DFT results

Calculations on GeO in #198 with PET-OMat-S (machine-learned potential) yield a unit cell volume of 121.0 Å³, a number of atoms in the cell of 8 and a volume per atom of 15.12 Å³.

With r2SCAN, we obtain for Fe<sub>3</sub>Sn<sub>5</sub>Y<sub>2</sub> in #12 a unit cell volume (Z = 4) of 845.2 Å³.

With PBE, we obtain for Ge<sub>3</sub>O<sub>8</sub>Zr in #21 a unit cell volume of 288.9 Å³ and a number of formula units Z of 2.

With r2SCAN+D4, we obtain for Cl<sub>3</sub>O<sub>9</sub>P<sub>5</sub> in #8 a cell volume V (34 atoms) of 632.7 Å³.

Calculations on AgAlSeS in I212121 with r2SCAN yield a unit cell volume (16 atoms) of 364.2 Å³.

With r2SCAN+rVV10, we obtain for NaNi2TeO6 in P1 a cell volume V (10 atoms) of 106.2 Å³.

With PBEsol, we obtain for Si<sub>7</sub>Sn in #215 a cell volume of 173.2 Å³ and a number of formula units Z of 1.

With PET-OMat-S (machine-learned potential), we obtain for Co3Cu4 in Imm2 a cell volume V (14 atoms) of 159.5 Å³ and a volume per atom of 11.40 Å³.

With r2SCAN+rVV10, we obtain for GePdTe<sub>4</sub> in #10 a cell volume of 153.6 Å³ and a number of atoms in the cell of 6.

With r2SCAN+rVV10, we obtain for LaAu4 in I4/mmm a unit cell volume of 213.4 Å³ and a number of formula units Z of 2.

With SG4, we obtain for Ni3CdAl2 in P4/mmm a unit cell volume (Z = 1) of 76.08 Å³.

With r2SCAN+rVV10, we obtain for F<sub>8</sub>GeTh in #11 a unit cell volume of 264.0 Å³ and a number of formula units Z of 2.

With r2SCAN, we obtain for half-Heusler BiLuNi in #216 a unit cell volume of 256.3 Å³, a number of formula units Z of 4 and a volume per atom of 21.36 Å³.

With PBEsol, we obtain for MgPt<sub>3</sub> in #65 a volume of the conventional unit cell (8 atoms) of 120.3 Å³ and a volume per atom of 15.04 Å³.

Calculations on Zr4Nb2CN5 in P-3m1 with MACE-MPA-0 (machine-learned potential) yield a unit cell volume of 141.6 Å³ and a number of formula units Z of 1.

With PBE, we obtain for BaGa<sub>2</sub>Pb<sub>2</sub>Zr in #38 a unit cell volume (Z = 2) of 349.7 Å³.

With r2SCAN, we obtain for Al<sub>4</sub>NiPtRu<sub>2</sub> in #123 a cell volume V of 105.1 Å³ and a number of formula units Z of 1.

Calculations on CdTe<sub>8</sub>Zn<sub>7</sub> in #160 with MACE-MPA-0 (machine-learned potential) yield a volume of the conventional unit cell (hexagonal axes) of 1472 Å³ and a number of atoms in the cell of 48.

With r2SCAN, we obtain for CuLaZn in #62 a unit-cell volume of 250.0 Å³, a number of atoms in the cell of 12 and a volume per atom of 20.83 Å³.

With GFN1-xTB (tight binding), we obtain for In5P3AsSb in R3m a volume of the unit cell (hexagonal axes, 30 atoms) of 844.5 Å³.

With PBEsol, we obtain for Hg<sub>3</sub>S<sub>2</sub>Se in #9 a conventional cell volume of 639.2 Å³, a number of atoms in the cell of 24 and a volume per atom of 26.64 Å³.

Calculations on alpha-Hf with PET-OMat-S (machine-learned potential) yield a cell volume of 44.82 Å³ and a number of atoms in the cell of 2.

Calculations on AsCeRh in #62 with rev-vdW-DF2 yield a unit cell volume (Z = 4) of 238.3 Å³.

Calculations on SbTl in #221 with r2SCAN+rVV10 yield a unit cell volume of 56.98 Å³, a number of formula units Z of 1 and a volume per atom of 28.49 Å³.

Calculations on BiInO<sub>4</sub> in #63 with WC yield a volume of the unit cell of 370.0 Å³ and a number of formula units Z of 4.

With r2SCAN, we obtain for GeMn<sub>5</sub> in #164 a cell volume V (Z = 1) of 89.10 Å³.

Calculations on Mg3Hg2Se5 in I-4m2 with r2SCAN yield a conventional cell volume (20 atoms) of 551.1 Å³.

Calculations on F<sub>4</sub>GdLi in #88 with r2SCAN+rVV10 yield a cell volume (24 atoms) of 293.0 Å³ and a volume per atom of 12.21 Å³.

With HSEsol, we obtain for SrCa7Sc16Se32 in C2/m a cell volume V of 2793 Å³ and a number of formula units Z of 2.

Calculations on B20 OsSi with PBEsol yield a unit-cell volume of 107.1 Å³ and a number of atoms in the cell of 8.

With r2SCAN, we obtain for S<sub>8</sub>Sr<sub>6</sub>Ta in #225 a unit cell volume of 1672 Å³ and a number of atoms in the cell of 60.

Calculations on Ba3Bi2TeO9 in P-3c1 with SCAN yield a unit cell volume of 493.2 Å³, a number of atoms in the cell of 30 and a volume per atom of 16.44 Å³.